Calculated properties

When AlB<sub>3</sub>N<sub>4</sub> (space group P-43m, no. 215) ([110], [001] shear strain component = +1.12%) is calculated with GW (G0W0 from PBE), the theoretical band-gap energy is 5.06 eV. We ran HSE06 hybrid DFT on SnAs<sub>2</sub>S (space group Pmn2<sub>1</sub>, no. 31) and found that its theoretical band-gap energy is 0.85 eV. We ran MS2 on an isolated sheet of SnGeS<sub>2</sub>Se<sub>2</sub> (+2% uniaxial strain along the shortest lattice vector) and found that its theoretical band-gap energy is 0.62 eV. We ran HSE06@PBE on the GeZrO<sub>4</sub>(010) surface (space group Cmmm, no. 65) (t<sub>film</sub> = 6.7 Å) and found that its theoretical band-gap energy is 3.66 eV. We ran DFT (PBE) on the Sc<sub>2</sub>AlN<sub>3</sub>(100) surface (space group Cmc2<sub>1</sub>, no. 36) (t<sub>film</sub> = 16.0 Å) and found that its theoretical band-gap energy is 0.96 eV. When BaUMoO<sub>7</sub> (space group Cmcm, no. 63) is calculated with r2SCAN+rVV10, the theoretical band-gap energy is 2.00 eV. We ran HSE06 hybrid DFT on Ba8Ti3SiS16 (space group Pm) and found that its theoretical band-gap energy is 3.11 eV. When CaO·H2O (space group Pmmn) is calculated with DFT (PBE), the theoretical band-gap energy is 3.91 eV. We ran r2SCAN meta-GGA on LaBiLu<sub>2</sub>O<sub>6</sub> (space group P-3m1, no. 164) and found that its theoretical band-gap energy is 1.54 eV. When LiSbO<sub>3</sub> (space group Pnna, no. 52) is calculated with DD-r2SCANH with spin-orbit coupling, the theoretical band-gap energy is 5.76 eV. When Cs<sub>2</sub>BiPaO<sub>6</sub> (space group Fm-3m, no. 225) is calculated with HSE06 hybrid DFT, the theoretical band-gap energy is 2.19 eV. We ran r2SCAN meta-GGA on NaAgY2S4 (space group R-3m) and found that its theoretical band-gap energy is 2.47 eV.